DFT (r2SCAN) predicts that the La-Sc-Fe compound LaSc2Fe (P4/mmm, no. 123) has a mean spins within spheres (Fe) of 2.28 μB.